DFT (r2SCAN) run on BaSr2 (space group I4/mmm) finished: field gradient's asymmetry (Ba) = 0.00, field gradient's asymmetry (Sr) = 0.00